DFT results

LuTeBr (Pmmn) by r2SCAN+rVV10 => volume 32.9 Å³/atom
RuBi2 (Pnnm) by DFT (PBEsol) => volume 23.5 Å³/atom
BiAuO2 (P21/m) by DFT (r2SCAN) => volume 17.5 Å³/atom
CuLiC2 (P4/mmm) by DFT (r2SCAN) => volume 13.7 Å³/atom
Fe4CoAl5 (P4/m) by DFT (r2SCAN) => volume 12.3 Å³/atom
Al4NiPt2 (R-3m) by PET-OMat-S (machine-learned potential) => volume 15.0 Å³/atom
Au3Pt5Co2Fe2 (Cm) by PET-OMat-S (machine-learned potential) => volume 15.0 Å³/atom
In2GaAsP2 (I-4m2) by DFT (LDA) => volume 23.9 Å³/atom
PdLaCaSi3 (Fmmm) by DFT (r2SCAN) => volume 21.5 Å³/atom
ULi2K2Te4 (C2/m) by r2SCAN+rVV10 => volume 31.8 Å³/atom
Ag2Zr (P6/mmm) by DFT (r2SCAN) => volume 18.6 Å³/atom
HfS2Cl2 (C2/m) by r2SCAN+rVV10 => volume 22.9 Å³/atom
ScHfMo4 (F-43m) by DFT (r2SCAN) => volume 18.0 Å³/atom
NiAs-type BaO (P63/mmc), (10-10) biaxial strain, ε = -1% by DFT (PBEsol) => volume 20.0 Å³/atom
BaxRu1−xO (x = 0.969) (Fm-3m), random substitutional alloy by DFT (r2SCAN) => volume 21.0 Å³/atom
InTl3Na2Br6 (C2/m) by r2SCAN+rVV10 => volume 32.2 Å³/atom
CoCrB (Fmmm) by DFT (r2SCAN) => volume 9.2 Å³/atom
AlGa2Zr (I-4m2) by DFT (PBEsol) => volume 17.0 Å³/atom
AlCoVLi (F-43m), (001) biaxial strain, ε = -1.2% by DFT (r2SCAN) => volume 11.5 Å³/atom
Na2Zn4W4SiO16F6 (C2/m) by r2SCANh => volume 11.6 Å³/atom
MgCdHf2Pt3 (Pm) by DFT (PBEsol) (remark: doubtful: it relaxed to a cell whose proportions differ from the given one's by over 8%) => volume 18.5 Å³/atom
BaSiSb2 (I-42d) by HSE06+D3 => volume 31.1 Å³/atom
Ru2SrBaO6 (P63/mmc), at p = 6 GPa by DFT (r2SCAN) => volume 12.6 Å³/atom
BaPbNCl (Pmm2), at 1.5 GPa by vdW-DF3-opt1 => volume 25.5 Å³/atom